compound & space group & case & theory & remark & result \\
\hline
half-Heusler zirconium nickel tin & F$\bar{4}$3m, No. 216 & Ga replacing Sn, in the growth limit that most favours this defect & r2SCAN with HSE06 band edges & - & defect formation energy of the 0 charge state for E$_{F}$ at the valence band edge 0.73 eV; defect formation energy of the -1 charge state for E$_{F}$ at the valence band edge 0.76 eV \\
pyrochlore lanthanum hafnate & Fd$\bar{3}$m, No. 227 & Nd replacing La, in the growth limit that most favours this defect & r2SCAN with HSE06 band edges & further charges may be stable & defect formation energy of the 0 charge state for E$_{F}$ at the valence band edge 0.02 eV \\
LuY$_{3}$O$_{6}$ & C2, No. 5 & O-site vacancy, 4c site at fractional coordinates (0.14, 0.38, 0.26), growth optimized for forming this defect & r2SCAN with HSE06 band edges & - & defect formation energy of the +2 charge state for E$_{F}$ at the valence band edge -6.59 eV; defect formation energy of the +1 charge state for E$_{F}$ at the valence band edge -3.59 eV; defect formation energy of the 0 charge state for E$_{F}$ at the valence band edge 0.53 eV; defect formation energy of the -1 charge state for E$_{F}$ at the valence band edge 5.86 eV; defect formation energy of the -2 charge state for E$_{F}$ at the valence band edge 11.70 eV \\
BaTiO3 & C2221 & N on O's site, site 8c at 0.25 0.08 0.08, in the growth that favours it most & r2SCAN with HSE06 band edges & further charges may be stable & defect formation energy of the +1 charge state for E$_{F}$ at the valence band edge 0.77 eV; defect formation energy of the 0 charge state for E$_{F}$ at the valence band edge 2.14 eV; defect formation energy of the -1 charge state for E$_{F}$ at the valence band edge 3.55 eV \\
Cd2SnSiAs4 & I-4 & C on As's site, in the growth that favours it most & r2SCAN+rVV10 with HSE06 band edges & - & defect formation energy of the 0 charge state for E$_{F}$ at the valence band edge 3.20 eV; defect formation energy of the -1 charge state for E$_{F}$ at the valence band edge 3.22 eV \\
Si$_{2}$(CN$_{2}$)N$_{2}$ & Aea2, No. 41 & N-on-Si antisite, at the chemical potentials of the host's decomposition phases & r2SCAN with HSE06 band edges & - & defect formation energy of the +1 charge state for E$_{F}$ at the valence band edge 5.34 eV; defect formation energy of the 0 charge state for E$_{F}$ at the valence band edge 6.95 eV; defect formation energy of the -1 charge state for E$_{F}$ at the valence band edge 9.39 eV; defect formation energy of the -2 charge state for E$_{F}$ at the valence band edge 12.50 eV; defect formation energy of the -3 charge state for E$_{F}$ at the valence band edge 16.83 eV \\
beta-ruthenium tetraphosphide & P$\bar{1}$, No. 2 & C replacing P, 2i site, fractional coordinates 0.27, 0.43, 0.45, growth regime where this defect forms most readily & r2SCAN with HSE06 band edges & further charges may be stable & defect formation energy of the +1 charge state for E$_{F}$ at the valence band edge 1.57 eV; defect formation energy of the 0 charge state for E$_{F}$ at the valence band edge 2.43 eV; defect formation energy of the -1 charge state for E$_{F}$ at the valence band edge 3.26 eV \\
ordered SrSe$_{0.75}$S$_{0.25}$ & P4/mmm, No. 123 & F replacing S, in the growth limit that most favours this defect & r2SCAN+rVV10 with HSE06 band edges & further charges may be stable & defect formation energy of the +1 charge state for E$_{F}$ at the valence band edge -1.75 eV; defect formation energy of the -1 charge state for E$_{F}$ at the valence band edge 4.71 eV \\
ordered In$_{0.75}$Al$_{0.25}$Sb & P$\bar{4}$3m, No. 215 & Pr replacing In, in the growth limit that most favours this defect & r2SCAN+rVV10 with HSE06 band edges & - & defect formation energy of the +1 charge state for E$_{F}$ at the valence band edge 2.64 eV; defect formation energy of the 0 charge state for E$_{F}$ at the valence band edge 2.19 eV; defect formation energy of the -1 charge state for E$_{F}$ at the valence band edge 3.63 eV \\
CdInAsS & R3m & interstitial H, in the growth that favours it most & r2SCAN+rVV10 with HSE06 band edges & - & defect formation energy of the +1 charge state for E$_{F}$ at the valence band edge 0.88 eV; defect formation energy of the 0 charge state for E$_{F}$ at the valence band edge 1.79 eV; defect formation energy of the -1 charge state for E$_{F}$ at the valence band edge 2.93 eV \\
YAl$_{7}$N$_{8}$ & Cm, No. 8 & interstitial N, in the growth limit that most favours this defect & r2SCAN with HSE06 band edges & - & defect formation energy of the 0 charge state for E$_{F}$ at the valence band edge 3.86 eV; defect formation energy of the -1 charge state for E$_{F}$ at the valence band edge 6.32 eV; defect formation energy of the -2 charge state for E$_{F}$ at the valence band edge 11.65 eV; defect formation energy of the -3 charge state for E$_{F}$ at the valence band edge 15.07 eV \\
HgBeSe2 & I-42d & interstitial Se, in the growth that favours it most & r2SCAN with HSE06 band edges & - & defect formation energy of the -2 charge state for E$_{F}$ at the valence band edge 6.44 eV \\
K3Nd(PO4)2 & P21/m & O vacancy, site 2e at 0.94 0.25 0.9, in the growth that favours it most & r2SCAN with HSE06 band edges & further charges may be stable; The perfect crystal gains by a distortion that a defect or a carrier set off in another calculation, so it is probably unstable at 0 K, and these numbers are for the undistorted form & defect formation energy of the +2 charge state for E$_{F}$ at the valence band edge -3.79 eV; defect formation energy of the +1 charge state for E$_{F}$ at the valence band edge -1.94 eV; defect formation energy of the 0 charge state for E$_{F}$ at the valence band edge 0.78 eV \\
Ba$_{2}$ZnO$_{3}$ & C2/c, No. 15 & Zn-site vacancy, in the growth limit that most favours this defect & r2SCAN with HSE06 band edges & further charges may be stable & defect formation energy of the +1 charge state for E$_{F}$ at the valence band edge 1.80 eV; defect formation energy of the 0 charge state for E$_{F}$ at the valence band edge 2.76 eV; defect formation energy of the -1 charge state for E$_{F}$ at the valence band edge 3.69 eV; defect formation energy of the -2 charge state for E$_{F}$ at the valence band edge 4.86 eV \\
Zr5Ti7O24 & Pc & interstitial Ti, in the growth that favours it most & r2SCAN with HSE06 band edges & - & defect formation energy of the +4 charge state for E$_{F}$ at the valence band edge -13.06 eV; defect formation energy of the +3 charge state for E$_{F}$ at the valence band edge -9.53 eV; defect formation energy of the +2 charge state for E$_{F}$ at the valence band edge -5.93 eV; defect formation energy of the +1 charge state for E$_{F}$ at the valence band edge -1.95 eV \\
spinel Y2MgS4 & Fd-3m & interstitial Mg, in the growth that favours it most & r2SCAN with HSE06 band edges & further charges may be stable & defect formation energy of the +2 charge state for E$_{F}$ at the valence band edge -3.74 eV; defect formation energy of the +1 charge state for E$_{F}$ at the valence band edge -1.05 eV \\
ordered CuIn$_{0.5}$Ga$_{0.5}$O$_{2}$ & P$\bar{3}$m1, No. 164 & Cu-site vacancy, in the growth limit that most favours this defect & r2SCAN with HSE06 band edges & - & defect formation energy of the 0 charge state for E$_{F}$ at the valence band edge 1.87 eV; defect formation energy of the -1 charge state for E$_{F}$ at the valence band edge 1.98 eV \\
BiO(IO$_{3}$) (bismuth oxyiodate) & Pca2$_{1}$, No. 29 & S replacing O, 4a site (0.15, 0.7, 0.23), in equilibrium with the host's decomposition products & r2SCAN+rVV10 with HSE06 band edges & further charges may be stable & defect formation energy of the +3 charge state for E$_{F}$ at the valence band edge 4.09 eV; defect formation energy of the +2 charge state for E$_{F}$ at the valence band edge 4.80 eV; defect formation energy of the +1 charge state for E$_{F}$ at the valence band edge 7.35 eV; defect formation energy of the 0 charge state for E$_{F}$ at the valence band edge 8.67 eV \\
CoSbS3 & Pnma & Ni on Sb's site, in the growth that favours it most & r2SCAN with HSE06 band edges & - & defect formation energy of the +1 charge state for E$_{F}$ at the valence band edge 1.98 eV; defect formation energy of the 0 charge state for E$_{F}$ at the valence band edge 1.24 eV; defect formation energy of the -1 charge state for E$_{F}$ at the valence band edge 1.45 eV; defect formation energy of the -2 charge state for E$_{F}$ at the valence band edge 2.40 eV; defect formation energy of the -3 charge state for E$_{F}$ at the valence band edge 3.54 eV \\
Sr$_{3}$TeS$_{2}$ & Immm, No. 71 & Sr-site vacancy, 4i site, fractional coordinates 0, 0, 0.32, growth regime where this defect forms most readily & r2SCAN+rVV10 with HSE06 band edges & further charges may be stable & defect formation energy of the -2 charge state for E$_{F}$ at the valence band edge 3.69 eV \\
MgBeS$_{2}$ & I$\bar{4}$2d, No. 122 & Be-on-Mg antisite, in the growth limit that most favours this defect & r2SCAN with HSE06 band edges & - & defect formation energy of the +2 charge state for E$_{F}$ at the valence band edge 0.06 eV; defect formation energy of the +1 charge state for E$_{F}$ at the valence band edge 0.07 eV; defect formation energy of the 0 charge state for E$_{F}$ at the valence band edge 0.30 eV; defect formation energy of the -2 charge state for E$_{F}$ at the valence band edge 9.30 eV \\
Lu$_{2}$ZrO$_{5}$ & Cmcm, No. 63 & F replacing O, 8f position, fractional coordinates 0, 0.05, 0.62, synthesis conditions most favouring the defect & r2SCAN with HSE06 band edges & - & defect formation energy of the +1 charge state for E$_{F}$ at the valence band edge -3.87 eV; defect formation energy of the 0 charge state for E$_{F}$ at the valence band edge 0.94 eV; defect formation energy of the -1 charge state for E$_{F}$ at the valence band edge 6.49 eV \\
C$_{2}$H$_{9}$BKN & P2$_{1}$/c, No. 14 & N-site vacancy, at the chemical potentials of the host's decomposition phases & r2SCAN+rVV10 with HSE06 band edges & - & defect formation energy of the +1 charge state for E$_{F}$ at the valence band edge -0.91 eV; defect formation energy of the 0 charge state for E$_{F}$ at the valence band edge 0.51 eV; defect formation energy of the -1 charge state for E$_{F}$ at the valence band edge 3.80 eV \\
CuAuSe$_{4}$ & P2$_{1}$/m, No. 11 & Br replacing Se, Wyckoff 2e, fractional coordinates (0.65, 0.25, 0.07), defect formation energy minimized over allowed chemical potentials & r2SCAN with HSE06 band edges & further charges may be stable & defect formation energy of the +1 charge state for E$_{F}$ at the valence band edge 1.02 eV; defect formation energy of the 0 charge state for E$_{F}$ at the valence band edge 1.49 eV \\